Computed values

TaSn (space group P2$_1$3) by DFT-LDA → unit cell volume 152.8 Å³, number of formula units Z 4
CdZn$_2$In$_2$O$_6$ (space group R3m) by DFT (PBEsol) → unit cell volume (hexagonal axes, 33 atoms) 442.2 Å³, volume per atom 13.40 Å³